According to r2SCAN, KPt2Si2 (I4/mmm) has a density of 8.30 g/cm³, a cohesive energy of 4.82 eV/atom and a states at Fermi level of 0.354 per eV per atom.
According to r2SCAN+U, Y2NiFeO6 (P21/c) has a density of 5.87 g/cm³ and a states at Fermi level of 0.125 per eV per atom.
At the r2SCAN level, Sc2Zr3N6 (C2/m) shows a density of 5.28 g/cm³ and a cohesive energy of 6.79 eV/atom.
At the r2SCAN+U level, Mn2FeTiO6 (P1) shows a density of 4.87 g/cm³.
At the r2SCAN+U level, CuMnCrO6 (P-1) shows a density of 4.20 g/cm³.
At the PBEsol level, Ca3Be2Al7 (R-3m) shows a density of 2.45 g/cm³ and a states at Fermi level of 0.39 per eV per atom.
At the r2SCAN+rVV10 level, LaTiO3(OH) (Aem2) shows a density of 4.95 g/cm³, an energy above competing phases of 109 meV/atom and a cohesive energy of 6.30 eV/atom.
At the r2SCAN level, LaPt4B (P6/mmm) shows a density of 15.39 g/cm³, a cohesive energy of 6.36 eV/atom and a states at Fermi level of 0.28 per eV per atom.
According to r2SCAN+U, LiNiFeF5 (C2/c) has a density of 3.47 g/cm³.
According to r2SCAN, ordered Hg0.75Cd0.25S (P3121) has a density of 7.43 g/cm³, an energy above competing phases of 49 meV/atom and a cohesive energy of 2.12 eV/atom.
At the r2SCAN level, Be11CP6 (R3) shows a density of 2.30 g/cm³, an energy above competing phases of 56 meV/atom and a cohesive energy of 4.14 eV/atom.
At the r2SCAN+rVV10 level, SrSnI4 (C2/m) shows a density of 4.60 g/cm³, an energy above competing phases of 10 meV/atom and a cohesive energy of 3.09 eV/atom.
According to r2SCAN, Fe2TaSi (Fm-3m) has a density of 10.73 g/cm³, a cohesive energy of 5.78 eV/atom and a states at Fermi level of 0.26 per eV per atom.
At the r2SCAN+rVV10 level, Mg9Bi10 (R3m) shows a density of 6.79 g/cm³, a cohesive energy of 2.40 eV/atom and a states at Fermi level of 0.037 per eV per atom.
At the r2SCAN+rVV10 level, CsBi (P21/c) shows a density of 5.80 g/cm³, an energy above competing phases of -41 meV/atom and a cohesive energy of 2.20 eV/atom.
At the r2SCAN+rVV10 level, ThWO2N2 (I41) shows a density of 9.69 g/cm³, an energy above competing phases of 194 meV/atom and a cohesive energy of 7.20 eV/atom.
According to r2SCAN+rVV10, ScHCl2 (C2/m) has a density of 1.99 g/cm³, an energy above competing phases of 149 meV/atom and a cohesive energy of 4.05 eV/atom.
According to r2SCAN, Sc5Co2In4 (Pbam) has a density of 6.13 g/cm³, an energy above competing phases of -7 meV/atom, a cohesive energy of 4.05 eV/atom and a states at Fermi level of 0.48 per eV per atom.
According to r2SCAN+rVV10, CrMoO4F4 (Amm2) has a density of 3.82 g/cm³, an energy above competing phases of 64 meV/atom and a cohesive energy of 4.70 eV/atom.
At the r2SCAN+U level, V7O15 (P-1) shows a density of 3.14 g/cm³ and an energy above competing phases of 27 meV/atom.
At the r2SCAN level, Ni3SnSi2 (Cmc21) shows a density of 7.05 g/cm³, an energy above competing phases of 67 meV/atom, a cohesive energy of 4.78 eV/atom and a states at Fermi level of 0.28 per eV per atom.
According to r2SCAN, Na2FeScO4 (P2/m) has a density of 3.95 g/cm³, an energy above competing phases of 38 meV/atom and a cohesive energy of 5.19 eV/atom.
At the PBEsol level, Zr6PbBi (Pm-3) shows a density of 9.03 g/cm³ and a states at Fermi level of 1.51 per eV per atom.
At the r2SCAN+U level, MnTcF6 (Fm-3m) shows a density of 3.38 g/cm³.